DFT results

Task: estimate the r2SCAN-L result for TaGaAl2 in I4/mmm.
Answer: unit cell volume 124.8 Å³ and number of formula units Z 2

Q: What does r2SCAN+rVV10 give for KTl<sub>2</sub>ReBr<sub>8</sub> (potassium thallium rhenium bromide) in P2/m?
A: The cell volume (12 atoms) is 395.4 Å³.

Q: What does DFT (PBEsol) give for W2IrRh in Cmmm?
A: The cell volume V (Z = 2) is 116.7 Å³.

Q: What does DFT (PBEsol) give for ordered SnS<sub>0.5</sub>Se<sub>0.5</sub> in P4/mmm?
A: The unit cell volume (4 atoms) is 99.93 Å³.

Q: What does HSEsol give for CsTlGe<sub>2</sub>Br<sub>6</sub> in Fm-3m?
A: The volume of the conventional unit cell is 1289 Å³, the number of atoms in the cell is 40 and the volume per atom is 32.22 Å³.

Q: What does optB88-vdW give for NbNiSi (niobium nickel silicide) in F-43m?
A: The volume of the unit cell is 182.6 Å³ and the number of formula units Z is 4.

Q: What does DFT (r2SCAN) give for rhodium(IV) oxide (RhO<sub>2</sub>) in Pa-3?
A: The unit cell volume (12 atoms) is 113.6 Å³.

Task: estimate the DFT (r2SCAN) result for the Mo-Cr-Mn-Ga compound MoCrMnGa in F-43m.
Answer: unit-cell volume (Z = 4) 231.0 Å³

Task: estimate the DFT (r2SCAN) result for Pt2SnSi in Pmn21.
Answer: unit-cell volume 138.4 Å³ and number of formula units Z 2

Task: estimate the revPBE0 result for Zn5S4Se in R3m.
Answer: unit cell volume (hexagonal axes) 627.7 Å³ and number of formula units Z 3

Q: What does DFT (r2SCAN) give for chalcopyrite-type silver iron disulfide?
A: The cell volume V is 332.3 Å³ and the number of atoms in the cell is 16.

Task: estimate the MACE-MPA-0+D3(BJ) (machine-learned potential) result for AgInGeS₄ in #82.
Answer: unit cell volume (14 atoms) 334.8 Å³

Q: What does DFT (PBE) give for Ga<sub>2</sub>NP in P3m1?
A: The unit cell volume (Z = 1) is 64.46 Å³.

Task: estimate the DFT (r2SCAN) result for the Ho-Zn compound Ho<sub>2</sub>Zn<sub>17</sub> in R-3m.
Answer: unit cell volume (hexagonal axes) 873.2 Å³, number of formula units Z 3 and volume per atom 15.32 Å³

Q: What does rSCAN give for bismuth monotelluride (BiTe) in Fm-3m?
A: The conventional cell volume (Z = 4) is 271.6 Å³.

Q: What does PET-OMAD-S+D3(BJ) (machine-learned potential) give for YIn<sub>2</sub>Al<sub>2</sub>N<sub>5</sub> (yttrium indium aluminum nitride) in Cm?
A: The conventional cell volume (20 atoms) is 267.7 Å³ and the volume per atom is 13.38 Å³.